Simulation summary

1. MgCuSn2P4 (I-4): DFT (r2SCAN) real dielectric function ε_1(633 nm) 10, dielectric loss factor ε″ at 633 nm wavelength 1.7